Simulation summary

Crystal; Space group; Theory; Cell volume V (Z = 2) [Å³]
Au2GeTe3; Imm2; LDA; 361.3